* Mg2V2O7 in P-1, Al on Mg's site, site 2i at 0.01 0.29 0.08, in the growth that favours it most: r2SCAN with HSE06 band edges (remark: further charges may be stable) defect formation energy with E<sub>F</sub> halfway between the VBM and CBM -0.58 eV